Computed values

crystal & space group & functional & result \\
\hline
molybdenum nickel boride MoNiB & Pnma & a learned potential, quasi-harmonic to first order, at constant pressure, on a structure that the potential relaxed and DFT didn't & heat capacity at constant pressure at 300 K by a learned potential 61.5 J/(mol K) \\
SrCa3O4 & Pm-3m & PET-OMAD-S (machine-learned potential) & average linear thermal expansion coefficient at 300 K 13.41 ×10⁻⁶ K⁻¹; Grüneisen parameter at 300 K 1.700; isobaric heat capacity at 300 K 177.28 J/(mol K); entropy at 298.15 K 186.80 J/(mol K) \\
LiBF$_{4}$ & Cmcm & r2SCAN, harmonic, at constant volume & constant-volume heat capacity at 298 K (r2SCAN, harmonic approximation) 103.2 J/(mol K) \\
ordered Rb$_{0.75}$K$_{0.25}$Cl & Pm-3m & PET-OMAD-S (machine-learned potential) & average linear thermal expansion coefficient at 300 K 39.16 ×10⁻⁶ K⁻¹; Grüneisen parameter at 300 K 1.643; isobaric heat capacity at 300 K 51.80 J/(mol K); entropy at 298.15 K 93.74 J/(mol K) \\